Compound  Space group  System  Functional  Electronic specific-heat coefficient γ [mJ/(mol K²)]
ordered Zr1.75Ti0.25Si  Amm2, No. 38  -  PBEsol+DMFT  3.318
cubic LaTiO3  Pm-3m  -  PBEsol+DMFT  6.765
CoAgInSb  Pmn21, No. 31  constrained to the CoNiInSb lattice  PBEsol+DMFT  5.396
Nb2SnSe6  P-3m1, No. 164  -  PBEsol+DMFT  16.182
ordered Ta0.5Nb0.5SeS  Cm, No. 8  m/n superlattice, m = 1, n = 1  PBEsol+DMFT  4.215
TaMn2Si  Fm-3m  (110) surface, 8.2 Å film  PBEsol+DMFT  35.432
NiPdSi2  P4mm, No. 99  -  PBEsol+DMFT  2.752
CrIr2  P-62m, No. 189  -  PBEsol+DMFT  7.851